Sr2RhGa (R3m)
functional: r2SCAN+rVV10
elastic constant (C11): 66.4 GPa
elastic constant (C12): 40.4 GPa
elastic constant (C13): 12.8 GPa
elastic constant (C33): 33.4 GPa
elastic constant (C44): 4.9 GPa
elastic constant (C14): 1.9 GPa

ScRhIrGa (Pmmm)
functional: DFT-r2SCAN
remark: metallic, and in good metals electrons carry most of the heat
bulk over shear modulus: 2.49
longitudinal sound speed: 5.10 km/s
transverse sound speed: 2.61 km/s
mean sound speed: 2.92 km/s
Debye temperature: 353 K
minimum lattice thermal conductivity: 0.95 W/(m K)

cubic BaPbO₃ (Pm3̄m)
functional: DFT-PBEsol
density: 8.297 g/cm³
mean distance to the nearest neighbour: 2.319 Å
lattice constant a: 4.283 Å
mean distance from the Pb site to its 6 nearest neighbours: 2.141 Å
observed: density = 8.3 g/cm³ (perovskite), a = 4.273 Å (cubic perovskite)

ordered Sc₀.₅Al₀.₅N (Pna2₁)
functional: DFT-r2SCAN
electronic permittivity: 5.36
lowest optical vibration at Γ: 164 cm⁻¹
highest vibration at Γ, with the longitudinal shift: 845 cm⁻¹